DFT results

MnMgO$_{2}$ (#166) was studied in r2SCAN+U and HSE06, where its high-frequency dielectric constant equals 3.72, its ionic part of the relative permittivity equals 11.3, its index of refraction equals 1.93, its Δn equals 0.015, its sub-bandgap reflectance equals 0.101 and its α$_{e}$ equals 4.61 Å³ per formula unit.
GaCuSrF$_{6}$ (#5) was studied in r2SCAN, where its position of the strongest Raman peak equals 537 cm^-1, its percentage contribution of the strongest mode to the total integrated Raman intensity equals 28, its scattering efficiency of the strongest Raman line equals 37 ×10⁻⁹ per cm per sr, its spectrally integrated Raman efficiency (all bands) equals 130 ×10⁻⁹ per cm per sr and its mean optical dielectric constant equals 2.33.
Within r2SCAN + spin-orbit coupling, electron transport in YSiF$_{7}$ (#4) (remark: The electrons are so heavy that they may hop rather than move in bands, which the calculation assumes) is found to have a Seebeck coefficient at 600 K and a carrier concentration of 1e+18 cm⁻³ of -777 uV/K, a Seebeck coefficient at 600 K and a carrier concentration of 1e+19 cm⁻³ of -579 uV/K, a Seebeck coefficient at 600 K and a carrier concentration of 1e+20 cm⁻³ of -380 uV/K and a Seebeck coefficient at 600 K and a carrier concentration of 1e+21 cm⁻³ of -182 uV/K.
Within r2SCAN+rVV10, a Pt(111) coating on Ti-terminated Mn5Si3-type Ti$_{5}$Si$_{3}$(0001) (remark: this method failed its lab check) is found to have a W$_{sep}$ of 5.61 J m-2, a W$_{ad}$ (capped at 2γ_metal) of 4.20 J m-2 and a Young's contact angle of 0 degrees.